According to revPBE, cubic lanthanum ferrite (remark: another spin order may be lower) has a magnetic moment per formula unit of 3.27 μB.